{"formula": "monoclinic Pb2TeO5", "sg": "C2/c", "case": "conduction electrons", "xc": "r²SCAN+SOC", "maximum PF/τ at 300 K [×10¹⁰ W/(m K² s)]": 5.6, "maximum PF/τ at 600 K [×10¹⁰ W/(m K² s)]": 15, "maximum PF/τ at 900 K [×10¹⁰ W/(m K² s)]": 29}